Computed values

| Crystal | Symmetry | Case | Method | Remark | Result |
|---|---|---|---|---|---|
| wurtzite AlN | P63mc | Ga on Al's site next to Si on Al's site | HSE06 | - | total magnetic moment in charge state +1 0 Bohr magnetons; total magnetic moment in charge state -1 0 Bohr magnetons |
| TbOCl | P4/nmm | electrons | HSE06 | - | Seebeck coefficient at room temperature and a carrier concentration of 1e+18 cm⁻³ -406 μV K⁻¹; Seebeck coefficient at room temperature and a carrier concentration of 1e+19 cm⁻³ -214 μV K⁻¹; Seebeck coefficient at room temperature and a carrier concentration of 1e+20 cm⁻³ -70 μV K⁻¹; Seebeck coefficient at room temperature and a carrier concentration of 1e+21 cm⁻³ -60 μV K⁻¹ |
| OZn2Zr4 | C2/m | - | r2SCAN | - | ρ(300 K) 84.0 μΩ cm |
| La2MgSn | Fm-3m | - | r2SCAN | - | N(EF) including spin-orbit coupling 0.63 per eV per atom |
| Ca2Cl9Cs3Cu | C2/m | - | r²SCAN+rVV10 shifted to the HSE06 gap | - | index of refraction at 589 nm along a principal axis tilted 3° from b 1.71; refractive index n for 589 nm light polarised at 32° to the c axis 1.72; n (λ = 589 nm, E at 33° to a) 1.75 |
| Ge2SSe3 | P-1 | - | rVV10 | - | lowest ω_opt(Γ) (< 0 if imaginary) 58.39 1/cm |
| Nb3Se4 | C2/m | - | r2SCAN | - | compression modulus 91 GPa |
| EuHfRh2 | P4/mmm | - | r2SCAN | - | colour parameter L* 74; a* 4; yellowness (b*) 4; chroma in the CIE L*a*b* colour space 5 |
| BPS4 | I222 | - | r²SCAN+rVV10 | - | formation energy from the elements -0.35 eV per atom |
| Ga7Pt4Sr3 | C2/m | - | r2SCAN | - | calculated Eg 0.00 eV |
| AlHf2In | P4/mmm | - | r2SCAN | - | volume-normalized absorption cross section of a small nanosphere in water (400–700 nm) 15 μm²/μm³; volume-normalized absorption cross section of a small nanosphere in water (700–1350 nm) 7.4 μm²/μm³ |
| delafossite-type CuN2Nb | - | hole carriers | r²SCAN + spin-orbit coupling | The undoped crystal's own electrons and holes change the coefficient by 10 μV/K or more up to 10¹⁸ per cm³ at 600 K and up to 10¹⁹ at 900 K, and the second set's often at heavier doping and lower temperature too. Those values hang on the gap, and on giving electrons and holes the same relaxation time. r2SCAN usually makes a gap too narrow. HSE06 gives these bands a gap of 1.12 eV | maximum PF/τ at room temperature with a Seebeck coefficient of at least 100 μV/K in magnitude 3.9 ×10¹⁰ W/(m K² s) |